Computed values

According to r2SCAN+U, Li4Ti5O12 [C2/c] has a unit-cell volume (84 atoms) of 874.4 Å³.
According to r2SCAN+rVV10, TmBiTe3 [R3m] has a conventional cell volume (hexagonal axes, Z = 3) of 507.8 Å³.
At the HSE06 level, NiPtPdCu [F-43m] shows a volume of the unit cell (16 atoms) of 213.1 Å³.
According to GGA-PBEsol, antiperovskite La3InN has a cell volume V of 130.0 Å³ and a number of atoms in the cell of 5.
According to optB86b-vdW, TaHSe2 [R3m] has a unit cell volume (hexagonal axes) of 203.4 Å³ and a number of atoms in the cell of 12.
At the HSE06 level, Al6NP4As [P3m1] shows a conventional cell volume of 228.6 Å³ and a number of formula units Z of 1.
At the HSE06 level, Ba2HgO3 [R-3m] shows a cell volume V (hexagonal axes) of 408.2 Å³ and a number of atoms in the cell of 18.
At the HSE06 level, Na3CrMo2O6 [C2/m] (remark: not the ground state) shows a cell volume (Z = 2) of 246.6 Å³.
At the GGA-PBEsol level, lanthanum nickel borocarbide [I4/mmm] shows a volume of the conventional unit cell of 136.6 Å³, a number of formula units Z of 2 and a volume per atom of 11.38 Å³.
According to GGA-PBEsol, Ta6RhSb [P-4m2] has a cell volume of 277.8 Å³, a number of formula units Z of 2 and a volume per atom of 17.36 Å³.
According to r2SCAN+rVV10, TlZn3GaO6 [R3m] has a unit cell volume (hexagonal axes, Z = 3) of 396.3 Å³.
According to r²SCAN, CaLa3C6 [R3c] has a cell volume V (hexagonal axes) of 1033 Å³ and a number of formula units Z of 6.